DFT results

At the r²SCAN with HSE06 band edges level, a TaB2 contact on InAlP2(001) (remark: this method failed a lab check: a barrier's change between two contacts on one III–V crystal; this method failed a lab check: a barrier's change between two nitrides or other such compounds on Si or Ge) shows an n-type Schottky barrier height of 1.04 eV and a p-type Schottky barrier height of 1.19 eV.

At the r²SCAN+rVV10 with HSE06 band edges level, single-layer MoSi2N4/Ru(11-20) (remark: this method failed a lab check: a barrier's change between two contacts, against spectra) shows an n-type Schottky barrier height of 0.0758 eV and a p-type Schottky barrier height of 2.30 eV.

According to r²SCAN+rVV10 with HSE06 band edges, a Cr(110) coating on corundum-type Al2O3(01−12) has an n-type Schottky barrier height of 3.76 eV.

According to r2SCAN, C54-TiSi2(010)/Si(001) interface with In substituted for Si (1.35×10¹⁴ per cm²) (remark: an idealized interface; this method failed its lab check) has an electron Schottky barrier height of 0.29 eV and a φ_B,p of 0.49 eV.